{"formula": "InSr3O", "sg": "No. 221", "xc": "GGA-PBEsol", "unit cell volume (5 atoms) [Å³]": 136.1}
{"formula": "SrZrO3", "sg": "R-3", "xc": "r2SCAN+D3(BJ)", "cell volume V (hexagonal axes, 30 atoms) [Å³]": 445.1}
{"formula": "Mo2CrTaN4", "sg": "P-3m1", "xc": "MACE-MPA-0 (machine-learned potential)", "conventional cell volume [Å³]": 79.22, "number of atoms in the cell": 8}
{"formula": "ordered PbS0.25Te0.75", "sg": "No. 12", "xc": "GGA-PBEsol", "unit cell volume (16 atoms) [Å³]": 500.5}
{"formula": "RhMoTi2", "sg": "No. 225", "xc": "MACE-MPA-0 (machine-learned potential)", "volume of the unit cell [Å³]": 241.0, "number of atoms in the cell": 16, "volume per atom [Å³]": 15.06}
{"formula": "YRe2SiC", "sg": "Cmcm", "xc": "r2SCAN+rVV10", "cell volume (20 atoms) [Å³]": 308.0}
{"formula": "CuPd4", "sg": "No. 69", "xc": "PET-OMAD-S (machine-learned potential)", "volume of the conventional unit cell (Z = 4) [Å³]": 278.5}
{"formula": "zinc-blende ZnS", "sg": "No. 216", "xc": "GGA-PBE", "unit-cell volume [Å³]": 161.6, "number of atoms in the cell": 8, "volume per atom [Å³]": 20.20}
{"formula": "AuAg5Sr6", "sg": "No. 65", "xc": "r²SCAN", "cell volume [Å³]": 700.8, "number of atoms in the cell": 24}
{"formula": "Rb2PtC2", "sg": "P-3m1", "xc": "MACE-MPA-0 (machine-learned potential)", "unit cell volume [Å³]": 129.7, "number of atoms in the cell": 5}
{"formula": "ZnRu5NiHf", "sg": "No. 38", "xc": "GGA-PBEsol", "volume of the unit cell (Z = 2) [Å³]": 221.4}
{"formula": "Ba2O3", "sg": "No. 12", "xc": "r²SCAN", "unit cell volume [Å³]": 185.7, "number of formula units Z": 2}
{"formula": "Sr3SSe2", "sg": "Immm", "xc": "r2SCAN-L", "unit-cell volume [Å³]": 354.1, "number of formula units Z": 2, "volume per atom [Å³]": 29.51}
{"formula": "Na3As-type Na3Sb", "xc": "PBEsol+D3(BJ)", "volume of the unit cell (Z = 2) [Å³]": 214.9}
{"formula": "CoAgS2", "sg": "No. 194", "xc": "r2SCAN+rVV10", "conventional cell volume [Å³]": 135.4, "number of atoms in the cell": 8}
{"formula": "Sc5GeS5", "sg": "No. 12", "xc": "PET-OMat-S (machine-learned potential)", "volume of the conventional unit cell (Z = 2) [Å³]": 439.4, "volume per atom [Å³]": 19.97}
{"formula": "ZrTiCrN3", "sg": "No. 107", "xc": "PET-OMat-S (machine-learned potential)", "volume of the conventional unit cell [Å³]": 124.9, "number of atoms in the cell": 12, "volume per atom [Å³]": 10.41}
{"formula": "GeSc2Te4", "sg": "No. 67", "xc": "SevenNet-0 (machine-learned potential)", "volume of the unit cell [Å³]": 831.4, "number of atoms in the cell": 28}
{"formula": "Y8Ge3I8", "sg": "No. 2", "xc": "r2SCAN+rVV10", "volume of the unit cell (19 atoms) [Å³]": 631.8}
{"formula": "VDyC4", "sg": "No. 55", "xc": "GGA-PBE", "volume of the unit cell (24 atoms) [Å³]": 227.5, "volume per atom [Å³]": 9.480}
{"formula": "Cr2O", "sg": "No. 60", "xc": "HSE", "cell volume [Å³]": 113.3, "number of atoms in the cell": 12}
{"formula": "HfSc5Ru4Ga2", "sg": "I4/mmm", "xc": "r²SCAN", "unit cell volume [Å³]": 412.0, "number of atoms in the cell": 24}
{"formula": "Co4FeW", "sg": "No. 216", "xc": "PET-OMat-S (machine-learned potential)", "unit-cell volume (Z = 4) [Å³]": 279.2}
{"formula": "AlNiO2", "sg": "No. 166", "xc": "r2SCAN+U", "unit cell volume (hexagonal axes) [Å³]": 117.6, "number of atoms in the cell": 12, "volume per atom [Å³]": 9.800}